Calculated properties

formula, symmetry, case, method, result
Ag3 O1, "P-31m, #162", -, DFT (r2SCAN), wavelength of the reflectance dip 580 nm; reflectance at the dip 38 %
Ge2 Mg4 Sr1, "P42/mnm, #136", "(110) surface plane, top layer half a plane of Mg, then Sr2Ge2", DFT (r2SCAN), work function 3.3 eV